- Cs2Sb3O13P3 (space group P-1): DFT (r2SCAN) E_hull 0.0 meV/atom, cohesion energy 4.79 eV atom⁻¹, density ρ 4.21 g/cm^3, formation energy per atom including spin-orbit coupling -2.110 eV atom⁻¹
- Mo2AlBi3O12 (space group C2/c): DFT (r2SCAN) E_hull 1 meV/atom, cohesion energy 5.10 eV atom⁻¹, density ρ 7.06 g/cm^3, formation energy per atom including spin-orbit coupling -1.916 eV atom⁻¹